Calculated properties

Compound	Space group	Method	Result
Ga1 Rh1 Ru1 Ti1	F-43m	DFT (r2SCAN)	states at the Fermi level per eV per atom of its element (Ti 3d) 0.041; states at the Fermi level per eV per atom of its element (Ru 4d) 0.11; states at the Fermi level per eV per atom of its element (Rh 4d) 0.092; states at the Fermi level per eV per atom of its element (Ga 4s) 0.00; states at the Fermi level per eV per atom of its element (Ga 4p) 0.009
Pd8CuSi2	Immm	DFT (r2SCAN)	states at the Fermi level per eV per atom of its element (Pd 4d) 0.27; states at the Fermi level per eV per atom of its element (Cu 3d) 0.27; states at the Fermi level per eV per atom of its element (Si 3p) 0.34
C1 Ge1 N1 Zr3	P-3m1	DFT (r2SCAN)	states at the Fermi level per eV per atom of its element (Zr 4d) 0.49; states at the Fermi level per eV per atom of its element (Ge 4s) 0.014; states at the Fermi level per eV per atom of its element (Ge 4p) 0.20; states at the Fermi level per eV per atom of its element (C 2p) 0.052; states at the Fermi level per eV per atom of its element (N 2p) 0.089
Au2 Ba7 In2	Cmmm	DFT (r2SCAN)	states at the Fermi level per eV per atom of its element (Ba 5d) 1.07; states at the Fermi level per eV per atom of its element (Au 5d) 0.029; states at the Fermi level per eV per atom of its element (In 5s) 0.030; states at the Fermi level per eV per atom of its element (In 5p) 0.87
Cr1 Mn1 Ru1 Si1	F-43m	DFT (r2SCAN)	states at the Fermi level per eV per atom of its element (Cr 3d) 0.68; states at the Fermi level per eV per atom of its element (Mn 3d) 0.31; states at the Fermi level per eV per atom of its element (Ru 4d) 0.79; states at the Fermi level per eV per atom of its element (Si 3p) 0.12
La1 Pt2 Sr1	P2_1/m	DFT (r2SCAN)	states at the Fermi level per eV per atom of its element (Sr 4d) 0.43; states at the Fermi level per eV per atom of its element (La 5d) 0.67; states at the Fermi level per eV per atom of its element (La 4f) 0.056; states at the Fermi level per eV per atom of its element (Pt 5d) 0.11
Au4 Cu1 Mg2 Y1	R-3m	DFT (r2SCAN)	states at the Fermi level per eV per atom of its element (Y 4d) 0.86; states at the Fermi level per eV per atom of its element (Cu 3d) 0.087; states at the Fermi level per eV per atom of its element (Au 5d) 0.060
Ba1 Ga1 Zn2	Amm2	DFT (r2SCAN)	states at the Fermi level per eV per atom of its element (Ba 5d) 0.76; states at the Fermi level per eV per atom of its element (Zn 3d) 0.010; states at the Fermi level per eV per atom of its element (Ga 4s) 0.034; states at the Fermi level per eV per atom of its element (Ga 4p) 0.42
Al2 Ga1 Sc5	I4/mcm	DFT (r2SCAN)	states at the Fermi level per eV per atom of its element (Sc 3d) 1.04; states at the Fermi level per eV per atom of its element (Ga 4s) 0.006; states at the Fermi level per eV per atom of its element (Ga 4p) 0.57; states at the Fermi level per eV per atom of its element (Al 3p) 0.38
Ga6 Ru1 Sr2	P-3m1	DFT (r2SCAN)	states at the Fermi level per eV per atom of its element (Sr 4d) 0.15; states at the Fermi level per eV per atom of its element (Ru 4d) 0.70; states at the Fermi level per eV per atom of its element (Ga 4s) 0.029; states at the Fermi level per eV per atom of its element (Ga 4p) 0.24
Ag1 La2 Y1	P4mm	DFT (r2SCAN)	states at the Fermi level per eV per atom of its element (La 5d) 0.87; states at the Fermi level per eV per atom of its element (La 4f) 0.097; states at the Fermi level per eV per atom of its element (Y 4d) 0.79; states at the Fermi level per eV per atom of its element (Ag 4d) 0.049
Pd3Au2Sn2	R-3m	DFT (r2SCAN)	states at the Fermi level per eV per atom of its element (Pd 4d) 0.27; states at the Fermi level per eV per atom of its element (Au 5d) 0.11; states at the Fermi level per eV per atom of its element (Sn 5s) 0.099; states at the Fermi level per eV per atom of its element (Sn 5p) 0.53
NiAl5	P4/mmm	DFT (r2SCAN)	states at the Fermi level per eV per atom of its element (Ni 3d) 0.37; states at the Fermi level per eV per atom of its element (Al 3p) 0.21
As3 La6 Sb1 Se2	C2/m	r2SCAN+rVV10	states at the Fermi level per eV per atom of its element (La 5d) 0.48; states at the Fermi level per eV per atom of its element (La 4f) 0.076; states at the Fermi level per eV per atom of its element (Sb 5s) 0.002; states at the Fermi level per eV per atom of its element (Sb 5p) 0.10; states at the Fermi level per eV per atom of its element (As 4s) 0.001; states at the Fermi level per eV per atom of its element (As 4p) 0.062
Mn1 Pd3	I4/mmm	DFT (r2SCAN)	states at the Fermi level per eV per atom of its element (Mn 3d) 0.20; states at the Fermi level per eV per atom of its element (Pd 4d) 0.59
Fe4 V1 Zn1	F-43m	DFT (r2SCAN)	states at the Fermi level per eV per atom of its element (V 3d) 0.30; states at the Fermi level per eV per atom of its element (Fe 3d) 0.26; states at the Fermi level per eV per atom of its element (Zn 3d) 0.009
Co1 Sc1 Zr1	Cmc2_1	DFT (r2SCAN)	states at the Fermi level per eV per atom of its element (Sc 3d) 0.89; states at the Fermi level per eV per atom of its element (Zr 4d) 1.01; states at the Fermi level per eV per atom of its element (Co 3d) 0.43
As7 Ca2 Mn12	P-6	DFT (r2SCAN)	states at the Fermi level per eV per atom of its element (Ca 3d) 0.25; states at the Fermi level per eV per atom of its element (Mn 3d) 0.52; states at the Fermi level per eV per atom of its element (As 4s) 0.010; states at the Fermi level per eV per atom of its element (As 4p) 0.10
Mg12 Sn7 Sr2	P-6	DFT (r2SCAN)	states at the Fermi level per eV per atom of its element (Sr 4d) 0.099; states at the Fermi level per eV per atom of its element (Sn 5s) 0.008; states at the Fermi level per eV per atom of its element (Sn 5p) 0.26
In3 Se2	Fdd2	r2SCAN+rVV10	states at the Fermi level per eV per atom of its element (In 5s) 0.10; states at the Fermi level per eV per atom of its element (In 5p) 0.070; states at the Fermi level per eV per atom of its element (Se 4p) 0.11
Rh2 Sn1 Ta1	I4/mmm	DFT (r2SCAN)	states at the Fermi level per eV per atom of its element (Rh 4d) 0.69; states at the Fermi level per eV per atom of its element (Ta 5d) 0.88; states at the Fermi level per eV per atom of its element (Sn 5s) 0.010; states at the Fermi level per eV per atom of its element (Sn 5p) 0.29
B1 Ca1 Pd1 Pt3	P6/mmm	DFT (r2SCAN)	states at the Fermi level per eV per atom of its element (Ca 3d) 0.15; states at the Fermi level per eV per atom of its element (Pd 4d) 0.46; states at the Fermi level per eV per atom of its element (Pt 5d) 0.36; states at the Fermi level per eV per atom of its element (B 2p) 0.22
Ge2 Ir2 Y1	P4/nmm	DFT (r2SCAN)	states at the Fermi level per eV per atom of its element (Y 4d) 0.64; states at the Fermi level per eV per atom of its element (Ir 5d) 0.39; states at the Fermi level per eV per atom of its element (Ge 4s) 0.031; states at the Fermi level per eV per atom of its element (Ge 4p) 0.31
Sc2VIr5B2	P4/mbm	DFT (r2SCAN)	states at the Fermi level per eV per atom of its element (Sc 3d) 0.056; states at the Fermi level per eV per atom of its element (V 3d) 0.76; states at the Fermi level per eV per atom of its element (Ir 5d) 0.23; states at the Fermi level per eV per atom of its element (B 2p) 0.058
PdTi4S8	F-43m	DFT (r2SCAN)	states at the Fermi level per eV per atom of its element (Pd 4d) 0.31; states at the Fermi level per eV per atom of its element (Ti 3d) 0.28; states at the Fermi level per eV per atom of its element (S 3p) 0.065
Au4 Ni1 Zn2	I4/mmm	DFT (r2SCAN)	states at the Fermi level per eV per atom of its element (Ni 3d) 0.36; states at the Fermi level per eV per atom of its element (Au 5d) 0.063; states at the Fermi level per eV per atom of its element (Zn 3d) 0.003
Au1 Co1 Se2	R-3m	DFT (r2SCAN)	states at the Fermi level per eV per atom of its element (Co 3d) 0.068; states at the Fermi level per eV per atom of its element (Au 5d) 0.010; states at the Fermi level per eV per atom of its element (Se 4p) 0.044
Mg1 Pt8 Y3	R3m	DFT (r2SCAN)	states at the Fermi level per eV per atom of its element (Y 4d) 0.39; states at the Fermi level per eV per atom of its element (Pt 5d) 0.30
MgZrSn	Pnma	DFT (r2SCAN)	states at the Fermi level per eV per atom of its element (Zr 4d) 0.86; states at the Fermi level per eV per atom of its element (Sn 5s) 0.009; states at the Fermi level per eV per atom of its element (Sn 5p) 0.14
Al4 La2 Pt3 Sn1	P-4m2	DFT (r2SCAN)	states at the Fermi level per eV per atom of its element (La 5d) 0.96; states at the Fermi level per eV per atom of its element (La 4f) 0.087; states at the Fermi level per eV per atom of its element (Pt 5d) 0.24; states at the Fermi level per eV per atom of its element (Al 3p) 0.48; states at the Fermi level per eV per atom of its element (Sn 5s) 0.039; states at the Fermi level per eV per atom of its element (Sn 5p) 0.23
Al12 Fe1 V1	Amm2	DFT (r2SCAN)	states at the Fermi level per eV per atom of its element (V 3d) 1.03; states at the Fermi level per eV per atom of its element (Fe 3d) 0.63; states at the Fermi level per eV per atom of its element (Al 3p) 0.16
Nb1 Ni2 Ti1	P4/mmm	DFT (r2SCAN)	states at the Fermi level per eV per atom of its element (Ti 3d) 0.69; states at the Fermi level per eV per atom of its element (Nb 4d) 1.01; states at the Fermi level per eV per atom of its element (Ni 3d) 0.53